Calculated properties

With SCAN, we obtain for Zr2InAl (space group P4/mmm) a cell volume (4 atoms) of 81.53 Å³.

Calculations on Zn5In2Te8 (space group C2) with r²SCAN+rVV10 yield a cell volume of 918.3 Å³, a number of formula units Z of 2 and a volume per atom of 30.61 Å³.